Simulation summary

[r2SCAN] hexagonal intermetallic Ti6ZnIn (P-6m2): unit cell volume (Z = 1) = 138.6 Å³
[r2SCAN] orthorhombic CdHg2S3TeZn (Amm2): cell volume V = 421.7 Å³, number of formula units Z = 2, volume per atom = 26.36 Å³
[r2SCAN+rVV10] triclinic C20H18CoN6O10 (P-1): unit cell volume (55 atoms) = 510.9 Å³
[PBEsol] tetragonal Ba2F2Ni2OS2 (I4/mmm): unit-cell volume = 292.1 Å³, number of atoms in the cell = 18
[r2SCAN] monoclinic francium lead oxide Fr2Pb3O6 (C2/m): cell volume = 460.2 Å³, number of formula units Z = 2, volume per atom = 20.92 Å³
[r2SCAN+D3(BJ)] Lu2In4C3At6 (C2/m): volume of the unit cell = 796.1 Å³, number of formula units Z = 2
[r2SCAN] cubic nickel zirconium fluoride NiZrF6 (Fm-3m): cell volume = 511.4 Å³, number of atoms in the cell = 32
[MACE-MPA-0 (machine-learned potential)] rhombohedral Hg2Mg2Se3Te (R3m): unit cell volume (hexagonal axes) = 741.2 Å³, number of formula units Z = 3